DFT results

[r²SCAN+rVV10] PdAu2Bi4 [C2/m]: optical reflectivity R at 450 nm = 65 %, optical reflectivity R at 550 nm = 75 %, optical reflectivity R at 633 nm = 78 %, optical reflectivity R at 650 nm = 78 %
[PBEsol] LuRbTe₂ [R-3m]: bulk modulus = 31 GPa
[r2SCAN] diamond(110)/Ti₂Ga₃ interface: interface energy = 3.71 J m-2
[r2SCAN] BaZrWN4 [P21/m]: C44 = 10.1 GPa, C55 = 26.8 GPa, C66 = 13.5 GPa, C15 = -21.1 GPa, C25 = -5.1 GPa, C35 = -13.4 GPa
[HSE06+SOC] Bi2OSe2 [P4/nmm], electrons: largest ratio of power factor to scattering time at 900 K with a thermopower of at least 100 μV/K in magnitude = 39 ×10¹⁰ W/(m K² s)
[r2SCAN] Sc8HfN6 [R-3]: phonon-limited resistivity at room temperature along the most conductive direction (r2SCAN) = 17.55 uOhm cm
[HSE06] KScTe₂ [R-3m]: computed direct gap Eg^dir = 2.25 eV, computed energy gap including spin-orbit interaction = 1.29 eV
[PBEsol+DMFT] Ni₂Ta₃ [I4/mmm]: largest screened d-shell local moment in the paramagnetic phase = 0.042 μB, largest instantaneous d-shell magnetic moment = 1.041 μB, quasiparticle mass renormalization = 1.085